Simulation summary

## Tl4TmY3S8 in R-3m
r2SCAN+rVV10 results
remark: 4f levels left out
computed band gap: 1.65 eV